monoclinic CuSrZn11 [C2/m, No. 12] was studied in r2SCAN, where its plasma frequency ωp equals 5.83 eV, its √⟨v_F²⟩ equals 8.07 ×10⁵ m/s, its ρ0 × λ equals 12.6 ×10⁻¹⁶ Ω m², its ħω_p,min equals 5.26 eV, its maximum Drude plasma frequency equals 6.78 eV and its ρλ product along the best axis equals 10.5 ×10⁻¹⁶ Ω m².

tetragonal Ag3Al4InSr2 [P-4m2, No. 115] was studied in r2SCAN, where its plasma frequency ωp equals 5.01 eV, its √⟨v_F²⟩ equals 7.10 ×10⁵ m/s, its ρ0 × λ equals 14.3 ×10⁻¹⁶ Ω m², its ħω_p,min equals 3.96 eV, its maximum Drude plasma frequency equals 5.46 eV and its ρλ product along the best axis equals 11.9 ×10⁻¹⁶ Ω m².

cubic AgGa7 [Fm-3m, No. 225] was studied in r2SCAN, where its plasma frequency ωp equals 9.19 eV, its √⟨v_F²⟩ equals 14.0 ×10⁵ m/s and its ρ0 × λ equals 8.50 ×10⁻¹⁶ Ω m².

La2RhPt3Ga4 [P-4m2] was studied in r2SCAN, where its plasma frequency ωp equals 4.01 eV, its √⟨v_F²⟩ equals 4.43 ×10⁵ m/s, its ρ0 × λ equals 14.5 ×10⁻¹⁶ Ω m², its ħω_p,min equals 2.72 eV, its maximum Drude plasma frequency equals 4.52 eV and its ρλ product along the best axis equals 11.5 ×10⁻¹⁶ Ω m².